r2SCAN predicts that Fe7Pt (space group Im-3m) has a strongest Raman line efficiency of 0 ×10⁻⁹ per cm per sr and a total Raman efficiency of 0 ×10⁻⁹ per cm per sr.

HSE06 gives Rb2AgBi (space group Cmcm) a calculated band gap of 1.33 eV.

r2SCAN gives LaRhAs (space group P63/mmc) a nearest neighbours (Rh–As) of 2.46 Å and a nearest neighbours (La–Rh) of 3.23 Å.

r2SCAN gives the (1 1 0) face of NdZn2 (space group Imma) (Zn termination above Nd) a surface energy of 1.21 J/m².

r2SCAN gives Ca3Pt3Ga (space group Cmcm) an elastic constant (C44) of 35.9 GPa, an elastic constant (C55) of 31.2 GPa and an elastic constant (C66) of 35.8 GPa.

r2SCAN + spin-orbit coupling gives valence-band holes in Y3Rh9Sn3Si2 (space group P-62m) (remark: The undoped crystal's own electrons and holes change the coefficient by 10 μV/K or more up to 10²¹ per cm³ at 300 K, up to 10²¹ at 600 K and up to 10²¹ at 900 K, and the second set's often at heavier doping and lower temperature too. Those values, of which some even have their sign reversed, hang on the overlap, and on giving electrons and holes the same relaxation time. HSE06 gives these bands no gap) a Seebeck coefficient at 600 K (doping 1e+18 per cm³) of -11 μV/K, a Seebeck coefficient at 600 K (doping 1e+19 per cm³) of -11 μV/K, a Seebeck coefficient at 600 K (doping 1e+20 per cm³) of -9 μV/K and a Seebeck coefficient at 600 K (doping 1e+21 per cm³) of 10 μV/K.

r2SCAN predicts that MnB (space group Cmcm) (remark: without LO-TO splitting) has a highest zone-center phonon of 746 cm⁻¹.

PBEsol gives YMnC2 (space group Cmcm) an electron phonon coupling lambda (carriers by spin, minority) of 0.58 and a transport electron phonon coupling (carriers by spin, minority) of 0.69.